Computed values

Crystal	Symmetry	System	Theory	Remark	Result
CdZnSe2	Pmn21	Zn vacancy, in the growth that favours it most	r2SCAN+rVV10 with HSE06 band edges	further charges may be stable	formation energy at the VBM for charge state +2 1.75 eV; formation energy at the VBM for charge state 0 2.11 eV; formation energy at the VBM for charge state -1 2.25 eV; formation energy at the VBM for charge state -2 3.05 eV
gallium orthovanadate	Cmcm	Ga-on-vanadium antisite defect, in the growth that favours it most	r2SCAN with HSE06 band edges	-	formation energy at the VBM for charge state +1 1.27 eV; formation energy at the VBM for charge state -1 5.79 eV; formation energy at the VBM for charge state -2 8.25 eV